Computed values

monoclinic DyCe2Cs3S6 in C2/m | r²SCAN+rVV10 | unit-cell volume 731.5 Å³ | number of atoms in the cell 24
orthorhombic Zr8N8HI8 in Pmm2 | r²SCAN+rVV10 | volume of the unit cell (Z = 1) 590.5 Å³